DFT results

| Compound | Space group | Theory | Result |
|---|---|---|---|
| Li2CuIn | Fm-3m | r²SCAN | volume of the conventional unit cell 242.8 Å³; number of formula units Z 4 |
| Mn3Sn2O9 | Cc | PBE+U | volume of the unit cell 769.4 Å³; number of atoms in the cell 56 |
| Cu$_{2}$Ta$_{2}$Se$_{5}$ | P2$_{1}$, No. 4 | r²SCAN+rVV10 | conventional cell volume 1596 Å³; number of atoms in the cell 72 |
| TaVN$_{2}$ | P$\bar{6}$m2, No. 187 | GGA-PBE | unit cell volume (Z = 1) 39.53 Å³; volume per atom 9.881 Å³ |
| monoclinic AlGaO$_{3}$ | - | SevenNet-l3i5 (machine-learned potential) | volume of the unit cell (20 atoms) 203.6 Å³ |
| TiMoNb$_{3}$Ru$_{5}$ | Pm, No. 6 | r²SCAN | unit-cell volume (Z = 1) 153.0 Å³; volume per atom 15.30 Å³ |
| spinel cadmium dichromium tetraoxide | - | optB88-vdW | unit-cell volume 645.7 Å³; number of formula units Z 8; volume per atom 11.53 Å³ |
| MoCuZn | P4mm | PET-OMAD-S (machine-learned potential) | conventional cell volume 80.45 Å³; number of formula units Z 2 |
| ZrWO5 | I4mm | r²SCAN | volume of the conventional unit cell 274.4 Å³; number of atoms in the cell 14 |
| BaCaMg$_{2}$P$_{2}$H$_{2}$ | Imma, No. 74 | HSE | unit cell volume 633.3 Å³; number of formula units Z 4 |
| Cd$_{2}$SnS$_{2}$Te | P$\bar{3}$m1, No. 164 | r²SCAN | volume of the conventional unit cell 145.7 Å³; number of atoms in the cell 6 |
| CsLiTa2O6 | Fm-3m | GGA-PBE | volume of the unit cell 533.0 Å³; number of formula units Z 4; volume per atom 13.32 Å³ |
| Pt$_{5}$Al | C2/m, No. 12 | GGA-PBEsol | unit cell volume 177.3 Å³; number of formula units Z 2 |
| Sr$_{2}$K$_{3}$TlO$_{4}$ | Cm, No. 8 | MACE-MPA-0+D3(BJ) (machine-learned potential) | conventional cell volume (20 atoms) 421.6 Å³ |
| CaAuAgSi2 | F222 | HSE | conventional cell volume (20 atoms) 379.6 Å³; volume per atom 18.98 Å³ |
| Fe$_{3}$Ni$_{12}$Zn | Im$\bar{3}$m, No. 229 | r²SCAN | volume of the unit cell (32 atoms) 348.2 Å³ |
| Pd2NiAl | Fm-3m | r²SCAN | cell volume (16 atoms) 213.4 Å³; volume per atom 13.34 Å³ |
| LiHS (lithium bisulfide) | Pmc2$_{1}$, No. 26 | GGA-PBE | unit cell volume 192.1 Å³; number of atoms in the cell 12; volume per atom 16.01 Å³ |
| FeMo$_{3}$O$_{6}$ | Pc, No. 7 | r²SCANh | volume of the conventional unit cell 219.8 Å³; number of atoms in the cell 20 |
| RbKAu2 | Fm-3m | MACE-MPA-0 (machine-learned potential) | volume of the unit cell 553.0 Å³; number of atoms in the cell 16 |
| SrZrTeO$_{6}$ | P312, No. 149 | r²SCAN | cell volume 133.8 Å³; number of atoms in the cell 9 |
| CdZn$_{4}$Se$_{3}$Te$_{2}$ | Imm2, No. 44 | PET-OMat-S (machine-learned potential) | unit cell volume 542.9 Å³; number of atoms in the cell 20 |
| Ca$_{2}$Cd$_{2}$AsS$_{2}$Cl | Imm2, No. 44 | WC | volume of the unit cell (16 atoms) 374.6 Å³ |
| Lu$_{2}$Pb$_{2}$O$_{7}$ | Fd$\bar{3}$m, No. 227 | MACE-MPA-0 (machine-learned potential) | volume of the conventional unit cell 1184 Å³; number of formula units Z 8; volume per atom 13.45 Å³ |
| LuCuS2 | P63mc | HSEsol | conventional cell volume 153.6 Å³; number of atoms in the cell 8; volume per atom 19.20 Å³ |
| Ti$_{6}$Si$_{2}$P | P$\bar{6}$2m, No. 189 | GGA-PBEsol | cell volume 134.6 Å³; number of atoms in the cell 9 |
| cubic perovskite lead metastannate | Pm$\bar{3}$m, No. 221 | r²SCAN | unit-cell volume 67.70 Å³; number of atoms in the cell 5 |
| MoTaN$_{2}$ | P$\bar{6}$m2, No. 187 | PET-MAD-S 1.6 (machine-learned potential) | conventional cell volume (4 atoms) 41.41 Å³ |
| TaSi5Ge6 | C2 | PET-OMAD-S (machine-learned potential) | unit cell volume (24 atoms) 528.4 Å³; volume per atom 22.02 Å³ |
| Mg$_{2}$CdO$_{3}$ | P2/m, No. 10 | DFT-LDA | volume of the unit cell 125.0 Å³; number of atoms in the cell 12 |
| AlIn2GaO6 | P-6m2 | GGA-PBEsol | unit-cell volume 112.3 Å³; number of atoms in the cell 10 |
| Y$_{4}$As$_{2}$O$_{3}$ | P$\bar{6}$m2, No. 187 | r²SCAN | volume of the conventional unit cell 171.6 Å³; number of atoms in the cell 9 |